First-principles data

Ta₄Pd in P1̄; EAM (force field); unit cell volume (Z = 1): 89.43 Å³
AuCuIn₂Te₄ in I4̄; DFT-r2SCAN; unit cell volume: 508.5 Å³; number of formula units Z: 2; volume per atom: 31.78 Å³
Ti2CS in P63/mmc; PET-OMAD-S (machine-learned potential); volume of the unit cell: 96.68 Å³; number of formula units Z: 2
Mn₂CoAl₂B₂ in Cmmm; PET-OMat-S (machine-learned potential); conventional cell volume (Z = 2): 137.2 Å³
alpha-AlF3 in R-3c; DFT-r2SCAN; unit cell volume (hexagonal axes): 256.7 Å³; number of formula units Z: 6
Sr₂Pd₂SbAs in C2/m; DFT-r2SCAN; cell volume (24 atoms): 613.6 Å³
Er₃Cu₄Sn₄ in Immm; DFT-r2SCAN; cell volume V: 442.0 Å³; number of atoms in the cell: 22
YSc₃In₂N₆ in P3m1; SOGGA; unit cell volume (12 atoms): 144.9 Å³; volume per atom: 12.08 Å³